Calculated properties

According to r2SCAN+rVV10, Ge2S4F [Cmcm] has a conventional cell volume (Z = 4) of 536.5 Å³.
According to r²SCAN, BaSrTi2O6 [Fm-3m] has a cell volume V (40 atoms) of 495.6 Å³.
According to PBE, CrSi2 [I4/mmm] has a unit cell volume of 71.84 Å³ and a number of formula units Z of 2.
At the r²SCAN level, Zn3InGaSe6 [R3] shows a unit-cell volume (hexagonal axes, Z = 3) of 818.2 Å³.
At the PET-OMat-S (machine-learned potential) level, Ni4AuSn [C2/m] shows a cell volume (12 atoms) of 161.1 Å³ and a volume per atom of 13.42 Å³.
At the PBEsol level, BaCaY4O8 [F-43m] shows a unit cell volume of 918.5 Å³, a number of atoms in the cell of 56 and a volume per atom of 16.40 Å³.
According to BEEF-vdW, RuIr [Pmma] has a volume of the conventional unit cell (4 atoms) of 57.02 Å³.
According to MACE-MPA-0 (machine-learned potential), Hf2CN [P63/mmc] has a cell volume of 96.33 Å³ and a number of formula units Z of 2.
At the r²SCAN level, Ta2W4GaB7 [C2] shows a volume of the unit cell (Z = 2) of 296.4 Å³.
According to PBEsol, Pb2ZrNbO6 [P4mm] has a unit cell volume (Z = 1) of 138.7 Å³.
At the MACE-MPA-0 (machine-learned potential) level, LiAg2Al3O6 [C2/m] shows a cell volume V of 267.2 Å³ and a number of atoms in the cell of 24.
At the r2SCAN+rVV10 level, C10H13BiI2O2 [C2/c] shows a unit cell volume of 1387 Å³ and a number of atoms in the cell of 112.
According to r2SCAN+rVV10, PdSBrCl [P-1] has a cell volume V (Z = 2) of 187.9 Å³ and a volume per atom of 23.49 Å³.
At the BEEF-vdW level, Al2GaP3Ge3S3 [P31m] shows a cell volume of 286.6 Å³ and a number of formula units Z of 1.
According to PET-OMat-S (machine-learned potential), GeSiCSn [P3m1] has a volume of the conventional unit cell (Z = 1) of 75.96 Å³ and a volume per atom of 18.99 Å³.
According to rev-vdW-DF2, MoSn2S4Se2 [C2/m] has a volume of the unit cell (Z = 2) of 403.3 Å³.
According to PBE, Na3NbS4 [I-43m] has a unit-cell volume (16 atoms) of 373.4 Å³.
At the PBE+D3(BJ) level, Sn2S3Te [P3m1] shows a conventional cell volume of 141.3 Å³, a number of formula units Z of 1 and a volume per atom of 23.54 Å³.
According to GAM, AgCuAlGaTe4 [I-4] has a conventional cell volume of 507.3 Å³ and a number of atoms in the cell of 16.
According to r²SCAN, Zr3Si2AsSe3 [Pmmn] has a volume of the conventional unit cell (18 atoms) of 342.5 Å³.
According to HSE06, BaHfIrAl [F-43m] has a volume of the unit cell of 322.7 Å³ and a number of atoms in the cell of 16.
According to HSE06, Mg2Cu3S4Te [R3m] has a volume of the conventional unit cell (hexagonal axes, 30 atoms) of 634.4 Å³ and a volume per atom of 21.15 Å³.
According to PBEsol, BaSnS3 [Cmcm] has a cell volume V of 479.3 Å³, a number of atoms in the cell of 20 and a volume per atom of 23.96 Å³.
According to r2SCAN+rVV10, Sn2PtTe6 [P-3m1] has a unit cell volume (Z = 1) of 267.3 Å³.
According to PET-OMat-S (machine-learned potential), Nb6Mn5Ru [Immm] has a unit cell volume (24 atoms) of 354.9 Å³.
According to LDA, SnS2 [R-3m] has a conventional cell volume (hexagonal axes) of 394.2 Å³ and a number of formula units Z of 6.
According to LDA, BeCdSi2P4 [I-4] has a conventional cell volume of 290.8 Å³ and a number of atoms in the cell of 16.
According to r2SCAN+U, Mg3CoO4 [I4/mmm] has a unit-cell volume of 150.2 Å³ and a number of formula units Z of 2.
At the PBE+D3(BJ) level, Sn3Se2S4 [P-1] shows a volume of the conventional unit cell (9 atoms) of 212.5 Å³.
According to HSE06, GaSnGeP [R3m] has a unit cell volume (hexagonal axes) of 295.1 Å³ and a number of atoms in the cell of 12.
According to r²SCAN, LuBi3O6 [R-3] has a unit cell volume (hexagonal axes, Z = 6) of 1013 Å³.
At the r²SCAN level, TaFe5C [P4/mmm] shows a cell volume V of 83.86 Å³ and a number of formula units Z of 1.